Computed values

At the HSE level, monoclinic Na2ScPaS4 (P2/m) shows a theoretical energy band gap of 0.00 eV.
According to r2SCAN+D3(BJ), trigonal Mg2Sc2S2Se3 (P-3m1) (fixed Mg2Ga2S2Se3 cell) has a theoretical energy band gap of 1.34 eV.